Simulation summary

Task: estimate the r2SCAN meta-GGA result for WTa<sub>2</sub>Mo<sub>6</sub> (#162).
Answer: ρ<sub>ab</sub> (phonon-limited, 300 K) 6.041 μΩ cm, phonon-limited electrical resistivity ρ<sub>c</sub> at 300 K 5.091 μΩ cm, λ 0.264 and conduction-electron mean free path at 300 K 16.70 nm

Task: estimate the DFT (PBEsol) result for SrMgZnSi<sub>2</sub> (#119) (keeping the SrAgZnSi<sub>2</sub> lattice).
Answer: ρ<sub>ab</sub> (phonon-limited, 300 K) 32.27 μΩ cm, phonon-limited electrical resistivity ρ<sub>c</sub> at 300 K 33.27 μΩ cm, λ 0.285 and conduction-electron mean free path at 300 K 9.758 nm

Task: estimate the r2SCAN meta-GGA result for PdWP<sub>2</sub> (#194).
Answer: ρ<sub>ab</sub> (phonon-limited, 300 K) 49.12 μΩ cm, phonon-limited electrical resistivity ρ<sub>c</sub> at 300 K 38.30 μΩ cm, λ 0.429 and conduction-electron mean free path at 300 K 6.348 nm